SnAl<sub>2</sub>Mg<sub>5</sub> [I4/mcm, No. 140] by r2SCAN → wavelength of the reflectance dip 570 nm, reflectance at the dip 75 %
Zn<sub>5</sub>Ir<sub>6</sub>Ge [Cmmm, No. 65] by r2SCAN → wavelength of the reflectance dip 650 nm, reflectance at the dip 40 %
CuCaAs<sub>2</sub> [Cmcm, No. 63] by r2SCAN → wavelength of the reflectance dip 440 nm, reflectance at the dip 38 %
AlAuMoTi [Pmmm, No. 47] by r2SCAN → wavelength of the reflectance dip 530 nm, reflectance at the dip 50 %
Al<sub>2</sub>La [P6/mmm, No. 191] by r2SCAN → wavelength of the reflectance dip 650 nm, reflectance at the dip 46 %
Zn<sub>2</sub>Pd<sub>2</sub>LaCa [P-3m1, No. 164] by r2SCAN → wavelength of the reflectance dip 390 nm, reflectance at the dip 43 %
Ti3MoAl [Cmcm] by r2SCAN → wavelength of the reflectance dip 450 nm, reflectance at the dip 52 %
MoTi<sub>3</sub>C<sub>4</sub> [R-3m, No. 166] by r2SCAN → wavelength of the reflectance dip 620 nm, reflectance at the dip 43 %
Ir<sub>4</sub>MgB<sub>4</sub> [P4<sub>2</sub>/nmc, No. 137] by r2SCAN → wavelength of the reflectance dip 740 nm, reflectance at the dip 46 %
Al<sub>2</sub>AgPd [P4/mmm, No. 123] by r2SCAN → wavelength of the reflectance dip 750 nm, reflectance at the dip 52 %
Zn<sub>2</sub>Ag<sub>3</sub>Y<sub>3</sub> [P-62m, No. 189] by r2SCAN → wavelength of the reflectance dip 650 nm, reflectance at the dip 50 %
hcp Gd [P6<sub>3</sub>/mmc, No. 194] by r2SCAN → wavelength of the reflectance dip 510 nm, reflectance at the dip 49 %